Computed values

- Ba2MgCd3Ge4 (C222): hybrid DFT (HSE06) cell volume 500.4 Å³, number of formula units Z 2, volume per atom 25.02 Å³
- AgZn2GaSe4 (I-42m): DFT (r2SCAN) cell volume (Z = 2) 380.3 Å³, volume per atom 23.77 Å³
- hexagonal LiB (#194): r2SCAN+rVV10 cell volume (4 atoms) 43.24 Å³, volume per atom 10.81 Å³
- cubic Kr (#225): r2SCAN+D3(BJ) cell volume (4 atoms) 179.0 Å³
- hexagonal RuCu (#187): DFT (PBEsol) cell volume (2 atoms) 25.35 Å³
- 9R Li (R-3m): DFT (r2SCAN) (remark: doubtful) cell volume (hexagonal axes, 9 atoms) 188.9 Å³, volume per atom 20.99 Å³
- cubic spinel MgMn2O4 (Fd-3m): DFT (r2SCAN) cell volume 603.4 Å³, number of atoms in the cell 56
- chalcopyrite ZnSiAs2: DFT (r2SCAN) cell volume (Z = 4) 343.4 Å³, volume per atom 21.46 Å³
- hexagonal Sc2NS (#194): DFT (r2SCAN) cell volume (Z = 2) 114.8 Å³
- tetragonal CaPb4TeSe4 (#87): DFT (PBEsol) cell volume 579.4 Å³, number of atoms in the cell 20
- OsSe2 (Pa-3): DFT (PBE) cell volume (Z = 4) 217.1 Å³
- marcasite-type RuTe2 (#58): DFT (PBE) cell volume 139.4 Å³, number of formula units Z 2
- TaGe2 (P6222): r2SCAN-L cell volume (Z = 3) 145.9 Å³
- orthorhombic Zr4AgN2 (#63): DFT (r2SCAN) cell volume (Z = 4) 449.7 Å³, volume per atom 16.06 Å³
- trigonal TaWMo (#156): r2SCAN+rVV10 cell volume (3 atoms) 49.12 Å³
- B2 TiRu (#221): PET-OMat-S (machine-learned potential) cell volume 29.24 Å³, number of formula units Z 1